Calculated properties

compound & space group & method & result \\
\hline
W2NiB2 & P4/mbm & DFT-r2SCAN & volume of the unit cell (Z = 2) 103.1 Å³ \\
CrP$_2$ & No. 12 & DFT-PBEsol & cell volume (Z = 4) 146.9 Å³ \\
Zn$_3$CdSe$_4$ & No. 25 & MS0 & conventional cell volume 194.2 Å³; number of formula units Z 1 \\
HfBaS$_3$ & No. 148 & DFT-r2SCAN & unit cell volume (hexagonal axes, 30 atoms) 807.9 Å³ \\
Au$_2$Ag$_3$Ca & No. 44 & DFT-r2SCAN & unit cell volume (Z = 2) 237.9 Å³ \\
NiAs-type CuSn & - & PET-OMAD-S (machine-learned potential) & unit-cell volume 72.99 Å³; number of atoms in the cell 4 \\
KTaN2 & I-42d & DFT-r2SCAN & unit cell volume 293.6 Å³; number of atoms in the cell 16 \\
NiPd$_3$ & No. 194 & DFT-PBEsol & unit cell volume 109.9 Å³; number of formula units Z 2 \\
YLiS$_2$ & No. 19 & DFT-r2SCAN & unit cell volume (Z = 4) 328.5 Å³ \\
BaLiSb & No. 187 & rev-vdW-DF2 & cell volume V (Z = 1) 96.13 Å³; volume per atom 32.04 Å³ \\
Ga$_2$SeS$_4$ & No. 87 & DFT-HSE06 & unit-cell volume 314.9 Å³; number of atoms in the cell 14; volume per atom 22.49 Å³ \\
Hf$_2$CP & No. 166 & DFT-PBEsol & conventional cell volume (hexagonal axes) 176.9 Å³; number of formula units Z 3 \\
CsKSe6At2 & R3 & PET-MAD-S 1.6 (machine-learned potential) & cell volume V (hexagonal axes, 30 atoms) 1440 Å³; volume per atom 47.99 Å³ \\
AuCuGa2O4 & P-6m2 & DFT-r2SCAN & unit cell volume (Z = 1) 91.70 Å³ \\
NaCd13 & Fm-3c & PET-OMat-S (machine-learned potential) & volume of the unit cell (Z = 8) 2773 Å³ \\
GaInZn$_2$Ag$_4$ & No. 65 & DFT-r2SCAN & unit-cell volume 272.6 Å³; number of formula units Z 2 \\
TcHoSi & No. 62 & DFT-r2SCAN & unit cell volume 214.6 Å³; number of formula units Z 4 \\
Pd$_2$Sr$_3$O$_7$ & No. 139 & DFT-r2SCAN & cell volume V 318.2 Å³; number of formula units Z 2 \\
SiSn & No. 119 & DFT-PBEsol & cell volume V 83.96 Å³; number of formula units Z 2; volume per atom 20.99 Å³ \\
alpha-Si$_3$N$_4$ & - & DFT-PBE & unit-cell volume (Z = 4) 298.9 Å³ \\
zinc-blende ZnS & F-43m & DFT-r2SCAN & volume of the conventional unit cell 156.4 Å³; number of atoms in the cell 8 \\
HgCd$_2$S$_3$ & No. 115 & DFT-r2SCAN & unit cell volume (12 atoms) 307.2 Å³ \\
HfN$_2$ & No. 140 & DFT-r2SCAN & unit cell volume (12 atoms) 116.9 Å³ \\
TiSiC2 & P63mc & DFT-PBEsol & unit cell volume 93.39 Å³; number of formula units Z 2; volume per atom 11.67 Å³ \\
SnTa$_5$ & No. 65 & r2SCAN+SOC & volume of the unit cell 221.1 Å³; number of formula units Z 2 \\
Ru$_6$Rh & No. 166 & DFT-r2SCAN & cell volume V (hexagonal axes, Z = 3) 285.0 Å³ \\
Mg$_3$Y$_2$La$_3$ & No. 71 & DFT-r2SCAN & volume of the unit cell (16 atoms) 508.8 Å³; volume per atom 31.80 Å³ \\
HgBaBr$_4$ & No. 88 & r2SCAN+rVV10 & unit cell volume (24 atoms) 827.3 Å³; volume per atom 34.47 Å³ \\
AlNiAgMg & No. 216 & EAM (force field) & volume of the unit cell 274.4 Å³; number of atoms in the cell 16 \\
Y$_2$LiSi$_2$ & No. 127 & DFT-PBE & unit cell volume 214.1 Å³; number of atoms in the cell 10 \\
NaOCN & No. 160 & DFT-r2SCAN & unit-cell volume (hexagonal axes, Z = 3) 167.3 Å³ \\
AlMg & No. 166 & MEAM (force field) & cell volume V (hexagonal axes, 6 atoms) 119.3 Å³ \\